Computed values

BaPt2Al2 (P4/nmm) / r²SCAN+rVV10 / unit cell volume: 207.6 Å³ / number of formula units Z: 2
CaGe (Cmcm, #63) / DFT-LDA / unit cell volume (8 atoms): 188.2 Å³
KPb2 (Fd-3m) / DFT (r2SCAN) (remark: doubtful) / unit cell volume: 855.9 Å³ / number of formula units Z: 8 / volume per atom: 35.66 Å³
Pb2ZnCdAs4 (I-4, #82) / DFT (r2SCAN) / unit cell volume: 452.6 Å³ / number of formula units Z: 2 / volume per atom: 28.29 Å³